- VNaF6 (Fm-3m, #225), element: K: the filling of voids (a learned potential's choice of filling) K atoms taken up per formula unit 1